Simulation summary

Within DD-RSH-CAM, a Se vacancy defect in Ge₃As₂Se₆ (space group R3̄m) (Wyckoff 6c, x = 0, y = 0, z = 0.19) (remark: further charges may be stable) is found to have an E(2+/0) - E_VBM of 0.12 eV and an E_CBM - E(2+/0) of 0.36 eV.

Pt₃Ru₂ (space group R3̄m) was studied in r2SCAN, where its compression modulus equals 289 GPa.